## indium sulfide in Cmc2₁, No. 36, holes
HSE06+SOC results
Seebeck coefficient α for a doping density of 1e+18/cm³ at 900 K: 790 uV/K
Seebeck coefficient α for a doping density of 1e+19/cm³ at 900 K: 591 uV/K
Seebeck coefficient α for a doping density of 1e+20/cm³ at 900 K: 393 uV/K
Seebeck coefficient α for a doping density of 1e+21/cm³ at 900 K: 196 uV/K